MnFe2Al3 [Pmmm]; r²SCAN; density 5.21 g/cm³
PdPt6 [C2/m]; r²SCAN; density 19.84 g/cm³; mean distance to the nearest neighbour 2.768 Å; lattice constant a 9.245 Å; lattice constant b 2.781 Å; lattice constant c 8.356 Å; β of the conventional cell 95.84 °